Calculated properties

When a gallium antisite on the cadmium site in CdGa<sub>4</sub>P<sub>4</sub>S [R3m, No. 160] (growth conditions giving the lowest defect formation energy) is calculated with r2SCAN with HSE06 band edges (remark: further charges may be stable), the formation energy with the Fermi level at midgap is 0.26 eV.